Computed values

Formula; Space group; Theory; Result
K4La3PuTe8; R-3m; r2SCAN+rVV10; "field gradient Vzz (La) 1.95 ×10²¹ V/m²; field gradient's asymmetry (La) 0.30; quadrupole coupling size (La) 9.69 MHz; highest NQR line (La) 2.06 MHz"
Ag2Cl6Cu; P21/c; r2SCAN+U+rVV10; "field gradient Vzz (Ag) -2.40 ×10²¹ V/m²; field gradient's asymmetry (Ag) 0.72; field gradient Vzz (Cu) -12.9 ×10²¹ V/m²; field gradient's asymmetry (Cu) 0.03; quadrupole coupling size (Cu) 68.5 MHz; highest NQR line (Cu) 34.2 MHz"
C17H14N4S; P21; r2SCAN+rVV10; "field gradient Vzz (S) 20.8 ×10²¹ V/m²; field gradient's asymmetry (S) 0.77; quadrupole coupling size (S) 34.9 MHz; highest NQR line (S) 19.1 MHz"
La3Sb2Sn; Immm; r2SCAN+rVV10; "field gradient Vzz (Sn) 9.78 ×10²¹ V/m²; field gradient's asymmetry (Sn) 0.81; field gradient Vzz (Sb) -0.41 ×10²¹ V/m²; field gradient's asymmetry (Sb) 0.64; quadrupole coupling size (Sb) 5.36 MHz; highest NQR line (Sb) 1.50 MHz"